Simulation summary

compound	space group	functional	result
BaPtSeO6	#149	DFT-r2SCAN	mh (∥ ab) 13 m₀; effective hole mass along the crystallographic c axis 7.4 m₀
LiBaScS3	#63	DFT-r2SCAN	effective hole mass along the crystallographic c axis 0.34 m₀; a-axis hole mass mh,a 1.0 m₀; hole eff. mass (b direction) 1.8 m₀
La3NdO4Se3	#38	DFT-r2SCAN	a-axis hole mass mh,a 0.22 m₀; hole eff. mass (b direction) 2.1 m₀; effective hole mass along the crystallographic c axis 10 m₀
Li2SrCeF8	#82	DFT-r2SCAN	mh (∥ ab) 19 m₀; effective hole mass along the crystallographic c axis 27 m₀
BaAgB3S6	#9	DFT-r2SCAN	hole eff. mass (b direction) 1.7 m₀; hole eff. mass (6° from a) 2.0 m₀; hole effective mass at 6 degrees from the direction perpendicular to the ab plane 3.4 m₀
Sr4N2IBr	R-3m	r2SCAN+rVV10	mh (∥ ab) 8.9 m₀
CsTlNpSe3	#11	r2SCAN+rVV10	hole eff. mass (b direction) 1.5 m₀; hole eff. mass (7° from a) 2.4 m₀; hole effective mass at 7 degrees from the direction perpendicular to the ab plane 8.6 m₀
potassium cobalt formate	#15	r2SCAN+U	hole mass along an axis tilted 5° from [101] 3.0 m₀; hole eff. mass (b direction) 10 m₀; hole mass along an axis tilted 20° from [10−1] 20 m₀